DFT results

Calculations on In6Te5Se4 in P31m with DFT-PBE yield a cell volume of 510.0 Å³ and a number of formula units Z of 1.